Simulation summary

Task: estimate the DFT (r2SCAN) result for SrSeO4 (I41/a).
Answer: principal component of the electric field gradient at the strontium site -0.91 ×10²¹ V/m², strontium electric field gradient (EFG) asymmetry parameter 0.00, abs(C_Q) for Sr 6.70 MHz, highest ν_NQR(Sr) 1.12 MHz, principal component of the electric field gradient at the selenium site 1.09 ×10²¹ V/m² and selenium electric field gradient (EFG) asymmetry parameter 0.00

Q: What does DFT (r2SCAN) give for Sc2O3(01-12) (R-3c)?
A: The surface IP is 5.59 eV.

Task: estimate the DFT (r2SCAN) result for BaAg6O4 (Pnna) (evaluated at temperature T = 300 K).
Answer: κ_L along a in a single 100 nm grain 0.49 W/m-K, κ_L along b in a single 100 nm grain 0.56 W/m-K and intragrain lattice thermal conductivity along c for a grain size of 100 nm 0.60 W/m-K

Q: What does DFT (PBEsol) give for InNiF6 (R-3) (remark: doubtful: the cells may be in different spin or electronic states, so their differences needn't come from the stated change)?
A: The computed E_gap is 0.00 eV.